crystal & space group & theory & net magnetization [Bohr magnetons per atom] \\
\hline
Ca$_3$Hg$_4$Te & R$\bar{3}$m, no. 166 & r2SCAN & 0.00 \\
ReTeS & F$\bar{4}$3m, no. 216 & vdW-DF3-opt2 & 0.00 \\
Tl$_2$CuNiCl$_6$ & I4/mmm, no. 139 & r2SCAN+U & 0.00 \\
KSbBr$_4$ & P2/c, no. 13 & r2SCAN+rVV10 & 0.00 \\